Formula & Symmetry & Functional & Magnetization M [Bohr magnetons per atom] \\
\hline
RbLiCrO4 & P31c & r2SCAN+U & 0.00 \\
BiNaO$_3$ & Pm$\bar{3}$m & r²SCAN & 0.00 \\